formula & symmetry & theory & result \\
\hline
rubidium potassium bismuth bromide (Rb$_2$KBiBr$_6$) & P2$_1$/c & r2SCAN+rVV10 & hole mass 4° off the c-axis 5.5 m₀; m* of holes at 4° from the normal to (100) 6.0 m₀; hole effective mass along [010] 8.9 m₀ \\
magnetoplumbite-type SrGa$_3$Cr$_9$O$_{19}$ & - & r2SCAN+U & hole eff. mass (ab plane) 25 m₀ \\
Nb$_2$Te$_4$O$_{13}$ & P$\bar{1}$ & r²SCAN & hole effective mass perpendicular to the bc plane 5.4 m₀; [011] hole mass 17 m₀ \\
C10H16Cl4Se & C2/c & r2SCAN+rVV10 & effective mass of holes in the c direction 1.7 m₀; hole effective mass along [010] 2.3 m₀; hole effective mass perpendicular to the bc plane 19 m₀ \\
C$_{10}$H$_{10}$F$_2$N$_6$O$_6$ & P2$_1$/c & r2SCAN+rVV10 & hole effective mass along [010] 22 m₀; m$_h$* (10° from c*) 26 m₀ \\
Ca$_2$TeS & P6$_3$/mmc & r2SCAN+rVV10 & hole eff. mass (ab plane) 0.53 m₀; effective mass of holes in the c direction 1.3 m₀ \\
Na4Zr5O12 & P-3m1 & r²SCAN & hole eff. mass (ab plane) 1.6 m₀; effective mass of holes in the c direction 36 m₀ \\
Al$_{10}$Ge$_2$O$_{19}$ & Cmc2$_1$ & r²SCAN & hole effective mass along a 4.8 m₀; effective mass of holes in the c direction 6.5 m₀ \\
RbMnP$_2$O$_7$ & P2$_1$/c & r2SCAN+U & hole effective mass along [010] 3.4 m₀; hole effective mass along a 10 m₀; hole effective mass m$_h$* normal to the (001) plane 49 m₀ \\
barium iron molybdenum oxide (Ba$_4$Fe$_3$MoO$_{12}$) & P4/mmm & r2SCAN+U & hole eff. mass (ab plane) 1.6 m₀; effective mass of holes in the c direction 0.46 m₀ \\
Ti$_3$VSb$_2$(PO$_4$)$_6$ & R3 & r2SCAN+U & effective mass of holes in the c direction 16 m₀ \\
cesium silver carbide (CsAgC$_2$) & P4$_2$/mmc & r²SCAN & hole eff. mass (ab plane) 1.0 m₀; effective mass of holes in the c direction 8.6 m₀ \\
Fr$_2$SiS$_4$ & C2/m & r2SCAN+rVV10 & hole effective mass along [010] 0.69 m₀; hole effective mass at 2° from the a axis 3.5 m₀; m$_h$* (2° from c*) 20 m₀ \\
calcium bismuth telluride (Ca$_4$Bi$_2$Te) & I$\bar{4}$2d & r2SCAN+rVV10 & hole eff. mass (ab plane) 0.36 m₀; effective mass of holes in the c direction 0.57 m₀ \\
sodium cerium bismuth sulfide (Na$_2$CeBiS$_4$) & P2/m & r²SCAN & hole effective mass along [010] 19 m₀ \\
PrBS$_3$ & Pna2$_1$ & r²SCAN & effective mass of holes in the c direction 1.5 m₀; hole effective mass along a 4.0 m₀; hole effective mass along [010] 4.6 m₀ \\
rubidium manganese chromium selenide (RbMnCrSe$_3$) & P2$_1$/m & r2SCAN+rVV10 & hole effective mass along [010] 0.28 m₀; effective mass of holes in the c direction 28 m₀ \\
potassium barium plutonium oxide (KBa$_2$PuO$_6$) & P2$_1$/c & r²SCAN & m*$_h$ (9° off [10$\bar{1}$]) 6.5 m₀; m*$_h$ (26° off [101]) 8.2 m₀; hole effective mass along [010] 8.3 m₀ \\
RbLiTeO$_4$ & I$\bar{4}$ & r²SCAN & hole eff. mass (ab plane) 9.6 m₀; effective mass of holes in the c direction 18 m₀ \\
C$_2$HN$_3$PbS & Pbca & r2SCAN+rVV10 & hole effective mass along a 0.46 m₀; effective mass of holes in the c direction 0.50 m₀; hole effective mass along [010] 11 m₀ \\
strontium magnesium fluoride (SrMgF$_4$) & I4$_1$/a & r²SCAN & hole eff. mass (ab plane) 11 m₀; effective mass of holes in the c direction 20 m₀ \\
CaS$_2$O$_3$·6H$_2$O & P$\bar{1}$ & r2SCAN+rVV10 & m*$_h$ (25° off [101]) 33 m₀ \\
sodium lithium calcium bromide (NaLiCaBr$_4$) & Imma & r2SCAN+rVV10 & hole effective mass along a 0.72 m₀; effective mass of holes in the c direction 4.2 m₀; hole effective mass along [010] 28 m₀ \\
cesium potassium calcium fluoride (CsKCaF$_4$) & I4mm & r²SCAN & hole eff. mass (ab plane) 16 m₀; effective mass of holes in the c direction 8.6 m₀ \\
magnesium zirconium titanium nitride (Mg$_3$ZrTi$_2$N$_6$) & C2/m & r²SCAN & hole effective mass along [010] 0.43 m₀; hole effective mass along a 0.43 m₀; hole effective mass m$_h$* normal to the (001) plane 2.1 m₀ \\
bismuth nickel protactinium oxide (BiNiPaO$_6$) & P312 & r2SCAN+U & hole eff. mass (ab plane) 7.3 m₀; effective mass of holes in the c direction 6.5 m₀ \\
Mg(SH)I & P6$_3$mc & r2SCAN+rVV10 & hole eff. mass (ab plane) 1.2 m₀; effective mass of holes in the c direction 11 m₀ \\
Al1 Cl8 Li5 & Cmmm & r²SCAN & hole effective mass along a 2.1 m₀; hole effective mass along [010] 4.2 m₀; effective mass of holes in the c direction 5.6 m₀ \\
cesium gold selenide (CsAuSe$_2$) & P4/mbm & r2SCAN+rVV10 & hole eff. mass (ab plane) 1.1 m₀; effective mass of holes in the c direction 1.1 m₀ \\
tetragonal SrC$_2$ & I4/mmm & r²SCAN & hole eff. mass (ab plane) 3.8 m₀; effective mass of holes in the c direction 2.2 m₀ \\
Sr2EuCu2GaO7 & Ima2 & r²SCAN & hole effective mass along [010] 0.39 m₀; effective mass of holes in the c direction 0.61 m₀ \\
Cd$_2$(SO$_4$)(OH)$_2$ & P2$_1$/c & r²SCAN & m*$_h$ (2° off [10$\bar{1}$]) 3.6 m₀; hole effective mass along [010] 5.9 m₀; m* of holes at 24° from the normal to (100) 9.3 m₀ \\